When Y3Ni2Zn (P4/mmm) is calculated with DFT (r2SCAN), the mean Bader charge (Y) is 1.49 e, the mean Bader charge (Ni) is -1.59 e and the mean Bader charge (Zn) is -1.27 e.
When CsAgPtF6 (P312) is calculated with DFT (r2SCAN), the mean Bader charge (Cs) is 0.96 e, the mean Bader charge (Ag) is 0.81 e, the mean Bader charge (Pt) is 2.02 e and the mean Bader charge (F) is -0.63 e.
When AgMn3I8 (C2/m, No. 12) is calculated with r2SCAN+U+rVV10, the mean Bader charge (Ag) is 0.43 e, the mean Bader charge (Mn) is 1.21 e and the mean Bader charge (I) is -0.51 e.
When PrCo2Al8 (Pbam, No. 55) is calculated with DFT (r2SCAN), the mean Bader charge (Pr) is 1.21 e, the mean Bader charge (Co) is -4.43 e and the mean Bader charge (Al) is 0.96 e.
When Y2FeGa8 (P4/mmm, No. 123) is calculated with DFT (r2SCAN), the mean Bader charge (Y) is 1.48 e, the mean Bader charge (Fe) is -0.23 e and the mean Bader charge (Ga) is -0.34 e.
When GeNb3(PO4)6 (R3, No. 146) is calculated with DFT (r2SCAN), the mean Bader charge (Ge) is 2.75 e, the mean Bader charge (Nb) is 2.93 e, the mean Bader charge (P) is 3.92 e and the mean Bader charge (O) is -1.46 e.
When Sc3Ag2Zn (P4/mmm, No. 123) is calculated with DFT (r2SCAN), the mean Bader charge (Sc) is 1.51 e, the mean Bader charge (Ag) is -1.54 e and the mean Bader charge (Zn) is -1.45 e.
When gallium orthoborate (Pnma, No. 62) is calculated with DFT (r2SCAN), the mean Bader charge (Ga) is 2.08 e, the mean Bader charge (B) is 2.43 e and the mean Bader charge (O) is -1.50 e.
We ran r2SCAN+rVV10 on Rb(NH3)2Se (C2/c) and found that its mean Bader charge (Rb) is 0.82 e, its mean Bader charge (N) is -1.17 e, its mean Bader charge (H) is 0.38 e and its mean Bader charge (Se) is -0.75 e.
When Pt2CrS6 (C2/m, No. 12) is calculated with r2SCAN+rVV10, the mean Bader charge (Pt) is 0.53 e, the mean Bader charge (Cr) is 1.40 e and the mean Bader charge (S) is -0.41 e.
When Ba2FeInO6 (P4/mmm, No. 123) is calculated with r2SCAN+U, the mean Bader charge (Ba) is 1.60 e, the mean Bader charge (Fe) is 1.93 e, the mean Bader charge (In) is 2.00 e and the mean Bader charge (O) is -1.19 e.
We ran DFT (r2SCAN) on Sc12Cu6Ga (Im-3, No. 204) and found that its mean Bader charge (Sc) is 1.24 e, its mean Bader charge (Cu) is -1.87 e and its mean Bader charge (Ga) is -2.69 e.
When Rh4PdPt2 (R-3m, No. 166) is calculated with DFT (r2SCAN), the mean Bader charge (Rh) is 0.08 e, the mean Bader charge (Pd) is -0.03 e and the mean Bader charge (Pt) is -0.15 e.
When Lu(TeO3)Br (Pnma) is calculated with DFT (r2SCAN), the mean Bader charge (Lu) is 2.24 e, the mean Bader charge (Te) is 2.37 e, the mean Bader charge (Br) is -0.73 e and the mean Bader charge (O) is -1.29 e.
We ran r2SCAN+U+rVV10 on FeAuCl5 (P-1) and found that its mean Bader charge (Fe) is 1.60 e, its mean Bader charge (Au) is 0.71 e and its mean Bader charge (Cl) is -0.46 e.
We ran DFT (r2SCAN) on CaIn2 (Imma, No. 74) and found that its mean Bader charge (Ca) is 1.35 e and its mean Bader charge (In) is -0.68 e.
When Y2Pd2Zn3 (C2/m, No. 12) is calculated with DFT (r2SCAN), the mean Bader charge (Y) is 1.65 e, the mean Bader charge (Pd) is -1.31 e and the mean Bader charge (Zn) is -0.23 e.
We ran DFT (r2SCAN) on Ti6Sn2O (I4/mmm) and found that its mean Bader charge (Ti) is 0.82 e, its mean Bader charge (Sn) is -1.70 e and its mean Bader charge (O) is -1.53 e.
When Y4RhZn2Al (R-3m) is calculated with DFT (r2SCAN), the mean Bader charge (Y) is 1.49 e, the mean Bader charge (Rh) is -2.24 e, the mean Bader charge (Zn) is -1.19 e and the mean Bader charge (Al) is -1.35 e.
When SrPd2S4 (P21/m) is calculated with DFT (r2SCAN), the mean Bader charge (Sr) is 1.58 e, the mean Bader charge (Pd) is 0.34 e and the mean Bader charge (S) is -0.57 e.
When Cr2VMoO6 (R3) is calculated with r2SCAN+U, the mean Bader charge (Cr) is 1.85 e, the mean Bader charge (V) is 1.95 e, the mean Bader charge (Mo) is 1.97 e and the mean Bader charge (O) is -1.27 e.
When Ba4PdGa4 (P4_2/nmc, No. 137) is calculated with DFT (r2SCAN), the mean Bader charge (Ba) is 1.07 e, the mean Bader charge (Pd) is -1.03 e and the mean Bader charge (Ga) is -0.81 e.
We ran DFT (r2SCAN) on CePt3B (P4mm, No. 99) and found that its mean Bader charge (Ce) is 1.70 e, its mean Bader charge (Pt) is -0.67 e and its mean Bader charge (B) is 0.31 e.
We ran r2SCAN+U on Mg14CoFeO16 (Pmmm, No. 47) and found that its mean Bader charge (Mg) is 1.74 e, its mean Bader charge (Co) is 1.31 e, its mean Bader charge (Fe) is 1.39 e and its mean Bader charge (O) is -1.70 e.
We ran DFT (r2SCAN) on AgZn6Ga5 (Pmmm, No. 47) and found that its mean Bader charge (Ag) is -0.41 e, its mean Bader charge (Zn) is 0.07 e and its mean Bader charge (Ga) is 0.00 e.
We ran DFT (r2SCAN) on CdAl2Se2S2 (C2) and found that its mean Bader charge (Cd) is 0.90 e, its mean Bader charge (Al) is 2.29 e, its mean Bader charge (Se) is -1.31 e and its mean Bader charge (S) is -1.42 e.
We ran r2SCAN+U on Ba3Co2RuO9 (Cm, No. 8) and found that its mean Bader charge (Ba) is 1.63 e, its mean Bader charge (Co) is 1.56 e, its mean Bader charge (Ru) is 2.03 e and its mean Bader charge (O) is -1.11 e.
When Ba5SnGe2 (I4/mcm, No. 140) is calculated with DFT (r2SCAN), the mean Bader charge (Ba) is 1.11 e, the mean Bader charge (Sn) is -2.26 e and the mean Bader charge (Ge) is -1.65 e.
We ran DFT (r2SCAN) on C15 HoRh2 and found that its mean Bader charge (Ho) is 1.55 e and its mean Bader charge (Rh) is -0.78 e.
When KHC4O4F2 (Pbcm, No. 57) is calculated with r2SCAN+rVV10, the mean Bader charge (K) is 0.90 e, the mean Bader charge (H) is 0.65 e, the mean Bader charge (C) is 1.19 e, the mean Bader charge (O) is -1.25 e and the mean Bader charge (F) is -0.67 e.
We ran r2SCAN+U on Sr2FeAuO6 (C2/m, No. 12) and found that its mean Bader charge (Sr) is 1.63 e, its mean Bader charge (Fe) is 1.94 e, its mean Bader charge (Au) is 1.64 e and its mean Bader charge (O) is -1.14 e.
We ran DFT (r2SCAN) on CuInHfS3 (P2_1/m, No. 11) and found that its mean Bader charge (Cu) is 0.44 e, its mean Bader charge (In) is 0.74 e, its mean Bader charge (Hf) is 2.20 e and its mean Bader charge (S) is -1.13 e.